{"compound": "BaS", "space_group": "R3m, #160", "method": "DFT (r2SCAN)", "cell volume V (hexagonal axes) [Å³]": 395.4, "number of formula units Z": 6}
{"compound": "La₆Sb₃Se₂S", "space_group": "C2/m, #12", "method": "r2SCAN+SOC", "volume of the unit cell [Å³]": 758.3, "number of atoms in the cell": 24}
{"compound": "rhombohedral BiFeO3", "space_group": "R3c", "method": "DFT (r2SCAN)", "cell volume (hexagonal axes) [Å³]": 373.4, "number of formula units Z": 6}
{"compound": "C₂₀H₁₆Br₂", "space_group": "P1̄, #2", "method": "HSE06+D3", "conventional cell volume [Å³]": 404.8, "number of formula units Z": 1, "volume per atom [Å³]": 10.65}
{"compound": "CdBi2O6", "space_group": "C2/m", "method": "MACE-MPA-0 (machine-learned potential)", "volume of the unit cell [Å³]": 244.7, "number of atoms in the cell": 18, "volume per atom [Å³]": 13.59}
{"compound": "Si₃Ge₂C₇", "space_group": "Cm, #8", "method": "PET-MAD-S 1.6 (machine-learned potential)", "unit cell volume [Å³]": 274.9, "number of atoms in the cell": 24}
{"compound": "Y₅NiGa₂", "space_group": "Pbam, #55", "method": "DFT (r2SCAN)", "cell volume V [Å³]": 397.8, "number of formula units Z": 2}
{"compound": "θ-Al₂O₃", "space_group": "C2/m, #12", "method": "DFT (PBEsol)", "cell volume V (20 atoms) [Å³]": 188.8}
{"compound": "Ca2VO4", "space_group": "P21/c", "method": "r2SCAN+U", "unit cell volume (Z = 4) [Å³]": 370.7, "volume per atom [Å³]": 13.24}
{"compound": "VCrB₄", "space_group": "P6/mmm, #191", "method": "DFT (r2SCAN)", "cell volume V [Å³]": 47.16, "number of atoms in the cell": 6, "volume per atom [Å³]": 7.860}
{"compound": "PtAu2Fe4", "space_group": "Cmmm", "method": "MACE-MPA-0 (machine-learned potential)", "cell volume V (Z = 2) [Å³]": 205.9}
{"compound": "Sr₂Cu₃S₃O₂", "space_group": "Imm2, #44", "method": "DFT (r2SCAN)", "unit cell volume (Z = 2) [Å³]": 354.7, "volume per atom [Å³]": 17.73}